Calculated properties

Calculations on cubic AlNi₂O₄ (Fd3̄m, cubic) with r2SCAN yield a m(Ni) of 1.34 μB and a m(O) of 0.05 μB.
With r2SCAN, we obtain for triclinic Mo₂RuS₄ (P1̄, triclinic) an effective mass of electrons of 0.62 m₀.
With r2SCAN, we obtain for triclinic Al₃GaO₄ (P1, triclinic) (+2.4% uniaxial strain along [001]) a frequency of the lowest Γ-point optical mode (negative values denote imaginary frequencies) of 152.2 1/cm, an average high-frequency dielectric constant of 3.913 and an orientationally averaged refractive index in the long-wavelength limit of 1.978.
With r2SCAN, we obtain for tetragonal AlNi₉Ta₂ (P4/mmm, tetragonal) a mean atoms-in-molecules (AIM) basin volume for Ta of 12.3 Å³, a mean atoms-in-molecules (AIM) basin volume for Ni of 12.2 Å³ and a mean atoms-in-molecules (AIM) basin volume for Al of 5.6 Å³.
With TASK, we obtain for hexagonal sodium zinc antimonide (P6̄m2, hexagonal) an effective mass of electrons of 0.56 m₀.
Calculations on monoclinic AgCsN₂O₆ (C2/m, monoclinic) with r2SCAN yield a highest polar LO phonon frequency of 1516 1/cm.
Calculations on PO (Cmce) with HSE06 yield a computed lowest direct bandgap of 1.90 eV.
With r²SCAN with spin–orbit coupling, we obtain for NaTlSnBr6 (P-31c) a valence-band spin splitting Δv of 0.00 meV, a valence-band spin-splitting strength αv of 0.00 eV Å, a conduction-electron spin splitting of 0.00 meV and a conduction-band spin-splitting coefficient α of 0.00 eV Å.